{"formula": "CaCuSb", "sg": "P63/mmc", "case": "interstitial H, in the growth that favours it most", "xc": "r2SCAN with HSE06 band edges", "ΔE_f(q = 0) with the Fermi energy at the VBM [eV]": 0.70, "ΔE_f(q = -1) with the Fermi energy at the VBM [eV]": 0.71}
{"formula": "Cs2Rb2HgSb2", "sg": "R-3m", "xc": "PBEsol", "mean atomic volume [A^3/atom]": 50.7}